| Crystal | Space group | Method | Result |
|---|---|---|---|
| orthorhombic Si2As2O | Cmc2_1 | PET-MAD-S 1.6 (machine-learned potential) | volume of the unit cell (20 atoms) 407.1 Å³ |
| MnP-type PtGe | - | r²SCAN | volume of the unit cell 131.4 Å³; number of formula units Z 4 |
| ScNiCuZn | F-43m | LDA | volume of the unit cell (Z = 4) 211.3 Å³ |
| tetragonal Cu10KSe2 | P4/mmm | r²SCAN | volume of the unit cell (13 atoms) 195.8 Å³ |